Simulation summary

- Sn2HfSiO6 [R3], sheet, 4 layers: rVV10 (remark: doubtful) E_vac − E_CBM 2.62 eV
- Sr2CuInO3S [P4/nmm, #129], (102) surface, O termination above In, SrO and Cu, from the bulk band edges: r2SCAN meta-GGA E_vac − E_CBM 2.17 eV
- Cu2HgSiSe2Te2 [Fmm2, #42], (110) surface, 5.9 Å thin film: HSE06 hybrid DFT (remark: doubtful: this k-mesh is coarse for a metal) E_vac − E_CBM 5.04 eV
- KY2CuS4 [Cmcm, #63], (130) surface, a half-occupied layer of Cu termination above K, from the bulk band edges: r2SCAN meta-GGA E_vac − E_CBM 3.09 eV
- Mg2GeO4 [Fd-3m, #227], (110) surface, a half-occupied layer of MgO2 termination above MgGeO2, from the bulk band edges: HSE06 hybrid DFT E_vac − E_CBM 3.52 eV
- litidionite (KNaCuSi4O10), (01-1) surface, a half-occupied layer of O termination above Si, O, a half-occupied layer of O and O, from the bulk band edges: HSE06 hybrid DFT E_vac − E_CBM 2.69 eV
- CrCl3, 2D sheet: PBEsol+SOC E_vac − E_CBM 4.72 eV
- Sc2S3 [R-3], (11-26) surface, ending in 2 S over ScS, from the bulk band edges: HSE06 hybrid DFT E_vac − E_CBM 3.77 eV